Calculated properties

[DFT-r2SCAN] LaYSn6 (Fm-3m, No. 225) (remark: doubtful: it includes the strain energy of another functional's geometry): energy of formation = -0.47 eV per atom
[DFT-r2SCAN] ScYAlN3 (P3m1): energy of formation = -1.73 eV per atom
[rev-vdW-DF2] rock salt potassium hydride: energy of formation = -0.28 eV per atom [experiment: formation enthalpy -57.74 kJ/mol, or -0.2992 eV/atom (298 K)]
[DFT-r2SCAN] La3Y2Si3 (P63/mcm): energy of formation = -0.68 eV per atom
[DFT-r2SCAN] Ti3O (Cmmm): energy of formation = -1.53 eV per atom
[DFT-r2SCAN] BaHf(BO3)2 (R-3c, No. 167): energy of formation = -3.21 eV per atom
[DFT-r2SCAN] TaMoW2CN3 (P3m1): energy of formation = -0.51 eV per atom
[DFT-r2SCAN] CaCoOsSi2 (I-4m2, No. 119): energy of formation = -0.57 eV per atom
[DFT-r2SCAN] KInCl4 (I4_1/a, No. 88): energy of formation = -1.70 eV per atom
[DFT-r2SCAN] Rb3AcV2O8 (P-3m1, No. 164): energy of formation = -2.75 eV per atom
[r2SCAN+rVV10] InGeTe (P-3m1, No. 164): energy of formation = -0.26 eV per atom
[DFT-r2SCAN] RbK2BO3 (Pmmn, No. 59): energy of formation = -1.84 eV per atom
[SevenNet-0 (machine-learned potential)] Zr3V (Fm-3m): energy of formation = 0.20 eV per atom
[DFT-r2SCAN] Ba3Bi2 (P-3m1, No. 164): energy of formation = -1.16 eV per atom
[r2SCAN+rVV10] WO3 (P4/nmm): energy of formation = -2.31 eV per atom [experiment: WO3 (P21/c): formation enthalpy -201.45 kcal/mol (298 K, yellow form)]
[DFT-r2SCAN] Li3La3Sb4 (R-3m, No. 166): energy of formation = -1.24 eV per atom
[PET-OMAD-S (machine-learned potential)] ScYN2 (R3m, No. 160): energy of formation = -1.62 eV per atom
[r2SCAN+rVV10] tin disulfide (Ibam, No. 72): energy of formation = -0.36 eV per atom [experiment: SnS2 (hexagonal, P-3m1): formation enthalpy -153.6 kJ/mol, or -0.5307 eV/atom (298.15 K)]
[DFT-PBEsol] YScAl4 (F-43m): energy of formation = -0.51 eV per atom
[DFT-r2SCAN] tungsten dioxide (P6_3/mmc, No. 194): energy of formation = -2.06 eV per atom [experiment: WO2 (P21/c): formation enthalpy -587 kJ/mol, or -2.03 eV/atom]
[vdW-DF-cx] lanthanum diiodide (P-3m1, No. 164): energy of formation = -1.40 eV per atom
[DFT-r2SCAN] Pt(CN)2 (Amm2, No. 38): energy of formation = 0.20 eV per atom
[DFT-r2SCAN] Cr2CoB2 (Immm, No. 71), spin polarization neglected: energy of formation = -0.25 eV per atom
[DFT (LDA)] Li2IrZn (F-43m, No. 216): energy of formation = -0.20 eV per atom